DFT (LDA) run on CrB-type yttrium monosilicide finished: unit cell volume (8 atoms) = 164.6 Å³
DFT-PBEsol run on Ga4Te3Se3 [P1] finished: unit cell volume (10 atoms) = 277.4 Å³, volume per atom = 27.74 Å³
r²SCAN-L run on MgLaAuGe2 [I-4m2, tetragonal] finished: unit cell volume = 212.9 Å³, number of formula units Z = 2
DFT-PBEsol run on Ni8RhGa [Cmmm, orthorhombic] finished: unit cell volume (20 atoms) = 220.6 Å³